{"formula": "Fm-3m Ag(110) on R-3m SrCN2(01-12)", "xc": "r2SCAN+rVV10 with HSE06 band edges", "remark": "this method failed a lab check: a barrier's change between two metals on one substrate", "Schottky barrier height for electrons [eV]": 2.23, "Schottky barrier height for holes [eV]": 2.18}
{"formula": "Cu(111)–monolayer ZrS3 interface", "xc": "r2SCAN+rVV10 with HSE06 band edges", "remark": "the sheet didn't stay whole; this method failed a lab check: a barrier's change between two contacts, against spectra", "Schottky barrier height for electrons [eV]": 0.173, "Schottky barrier height for holes [eV]": 1.85}
{"formula": "Cu(001) on a Mg2SiO4(100) substrate", "xc": "r2SCAN+rVV10 with HSE06 band edges", "Schottky barrier height for electrons [eV]": 3.22}
{"formula": "LaCuO2(01-12) with a PtGe2(010) overlayer", "xc": "r2SCAN+rVV10 with HSE06 band edges", "remark": "this method failed a lab check: a barrier's change between two metals on one substrate", "Schottky barrier height for electrons [eV]": 1.29, "Schottky barrier height for holes [eV]": 2.53}
{"formula": "Ir(001) on Li2SiO3(100) (lithium metasilicate structure)", "xc": "r2SCAN+rVV10 with HSE06 band edges", "Schottky barrier height for electrons [eV]": 3.41}
{"formula": "cubic CdSe(110) with a WTe2(001) overlayer", "xc": "r2SCAN+rVV10 with HSE06 band edges", "remark": "this method failed a lab check: a barrier's change between two metals on one substrate", "Schottky barrier height for electrons [eV]": 0.113, "Schottky barrier height for holes [eV]": 1.28}
{"formula": "LaIr5 on Si(110)", "xc": "r2SCAN with HSE06 band edges", "remark": "this method failed its lab check", "Schottky barrier height for electrons [eV]": 0.68, "Schottky barrier height for holes [eV]": 0.43}
{"formula": "cubic BN(110) with a CoSi(110) overlayer", "xc": "r2SCAN+rVV10 with HSE06 band edges", "remark": "this method failed a lab check: a barrier's change between two metals on one substrate", "Schottky barrier height for electrons [eV]": 2.63, "Schottky barrier height for holes [eV]": 3.16}
{"formula": "InN(0001)A with a W2C(101) overlayer", "xc": "r2SCAN+rVV10 with HSE06 band edges", "remark": "this method failed a lab check: a barrier's change between two metals on one substrate", "Schottky barrier height for electrons [eV]": -0.79, "Schottky barrier height for holes [eV]": 1.47}
{"formula": "KTbS2(10-11) with a hexagonal Co(10-10) overlayer", "xc": "r2SCAN+rVV10 with HSE06 band edges", "remark": "this method failed a lab check: a barrier's change between two metals on one substrate; 4f levels left out", "Schottky barrier height for electrons [eV]": 0.932, "Schottky barrier height for holes [eV]": 2.21}
{"formula": "TiSe2–monolayer α-In2Se3 (tetrahedral In down) interface", "xc": "r2SCAN+rVV10 with HSE06 band edges", "remark": "this method failed a lab check: a barrier's change between two contacts, against spectra", "Schottky barrier height for electrons [eV]": 1.283, "Schottky barrier height for holes [eV]": 0.255}
{"formula": "Ag(001) on a corundum-type Ga2O3(11−20) substrate", "xc": "r2SCAN+rVV10 with HSE06 band edges", "Schottky barrier height for electrons [eV]": 0.79}
{"formula": "amorphous Er2Si2O7 on a 4H-SiC substrate", "xc": "r2SCAN with hybrid band edges", "remark": "a learned potential made the glass; this method failed a lab check: barrier for electrons; 4f levels left out", "conduction band step from 4H-SiC to Er2Si2O7 [eV]": 1.76}
{"formula": "NbPd3 on GaN(000-1)", "xc": "r2SCAN with HSE06 band edges", "remark": "this method failed its lab check", "Schottky barrier height for electrons [eV]": 1.16, "Schottky barrier height for holes [eV]": 1.99}
{"formula": "Au(111) on a tetragonal zirconia-type HfO2(001) substrate", "xc": "r2SCAN+rVV10 with HSE06 band edges", "Schottky barrier height for electrons [eV]": 2.15, "observed": "Au on HfO2: Schottky barrier for electrons = 3.7 eV (film, internal photoemission)"}
{"formula": "VPt contact to 6H-SiC(000-1)", "xc": "r2SCAN with HSE06 band edges", "remark": "this method failed its lab check", "Schottky barrier height for electrons [eV]": 0.97, "Schottky barrier height for holes [eV]": 1.94}